DFT results

Q: What does r²SCAN give for rhombohedral Y₂CSe (No. 160) (temp. 600 K)?
A: The third-order anharmonic force in classically sampled thermal configurations as a percent of the harmonic force is 19, the Γ_4ph as a percentage of Γ_total for heat-carrying phonons is 11 and the percentage contribution of tunneling to thermal conductivity is 5.